DFT results

NaBa4B3N6 in Im-3m by AFQMC on cohesion (with the RPA's size correction) → cohesive energy by AFQMC 5.14 eV per atom, share of the cohesive energy that comes from correlation 37 %
stannite Cu2ZnSiS4 in I-42m by AFQMC on cohesion (with the RPA's size correction) → cohesive energy by AFQMC 3.91 eV per atom, share of the cohesive energy that comes from correlation 45 %
K2CuP in Cmcm by AFQMC on cohesion (with the RPA's size correction) → cohesive energy by AFQMC 2.616 eV per atom, share of the cohesive energy that comes from correlation 57 %